DFT results

TaSiGe2 (space group #156) was studied in PBE, where its unit cell volume (Z = 1) equals 93.99 Å³.
Within r2SCAN, Pt2Co7Y3 (space group #166) is found to have a conventional cell volume (hexagonal axes) of 559.5 Å³ and a number of atoms in the cell of 36.
NaLaOS (space group #129) was studied in HSE06, where its volume of the unit cell equals 158.5 Å³ and its number of atoms in the cell equals 8.
B20 CoSi was studied in BEEF-vdW, where its unit cell volume equals 87.28 Å³ and its number of atoms in the cell equals 8.
Within r2SCAN, AlBi3Sb2O11 (space group #7) is found to have a volume of the conventional unit cell (68 atoms) of 848.0 Å³.
gamma-TeO2 was studied in r2SCAN, where its volume of the conventional unit cell (Z = 4) equals 190.2 Å³.
Within GFN1-xTB (tight binding), ReW3Se8 (space group #25) is found to have a volume of the conventional unit cell (12 atoms) of 225.1 Å³ and a volume per atom of 18.75 Å³.
ZnPt6Rh5 (space group #71) was studied in r2SCAN, where its unit cell volume (Z = 2) equals 348.0 Å³.